DFT results

Formula  Space group  System  experiment  Theory  Remark  Result
Ru8 Sn1  I4/mmm, #139  -  -  PET-OMat-S (machine-learned potential)  -  energy of formation 0.1 eV/atom
Al2 Ga2 In2 Se1 Te5  Cm, #8  +4.5% strain applied along the [010] axis  -  r²SCAN+D3(BJ)  -  energy relative to the unstrained cell 11.00 meV/atom; uniaxial stress, positive in tension 2.400 GPa
Al4 Ni3 Pt1  P4/mmm, #123  -  -  r²SCAN  metallic, and in good metals electrons carry most of the heat  electronic thermal conductivity by Wiedemann Franz at 300 K 64 W/(m K); bulk over shear modulus 2.81; longitudinal sound speed 5.81 km/s; transverse sound speed 2.86 km/s; mean sound speed 3.21 km/s; Debye temperature 412 K; minimum lattice thermal conductivity 1.2 W/(m K)
kesterite Cu2ZnSnS4(001) covered by stannite Ag2ZnSnS4(001), lattice match 2  -  -  -  r²SCAN+rVV10  -  work of separation 1.13 J/m²; shortest distance across 2.32 Å; interface dipole -0.825 eV
TiPdCuZn  F-43m  -  -  r²SCAN  -  bulk modulus 156 GPa
TiRh4Zn3  I4/mmm  -  -  r²SCAN  -  bulk modulus 204 GPa
La3 N1 O1 S2  C2/m, #12  H_{i} center, at the chemical potential limit most favorable to the defect  -  r²SCAN with HSE06 band edges  -  formation energy with Fermi level at valence band top (charge +1) -1.44 eV; formation energy with Fermi level at valence band top (charge -1) 3.13 eV
molybdic oxide  P6_3/m, #176  -  MoO3 (Pnma): highest zone-centre phonon 1004 cm⁻¹ (298 K, b_u Mo-O stretch, infrared)  r²SCAN  without LO-TO splitting  top optical phonon 1047 cm-1
alpha-Si3N4  P31c  -  Si3N4 (amorphous): electron mass 0.5 m_e (film, approximate value)  r²SCAN  -  electron mass (in the ab plane) 0.84 m_e; electron mass (along c) 0.84 m_e
NbFe2Pd6  C2/m  -  -  r²SCAN  -  volume 15 Å³/atom
Ba1 Ca1 Hf2 O6  Imm2, #44  in the unit cell of SrCaHf2O6  -  LDA  -  theoretical band gap 4.0 eV
Fr1 Rb1 Te1  Pnma, #62  -  -  r²SCAN+rVV10  -  mean Bader basin volume (Fr) 49.5 Å³; mean Bader basin volume (Rb) 31.1 Å³; mean Bader basin volume (Te) 65.1 Å³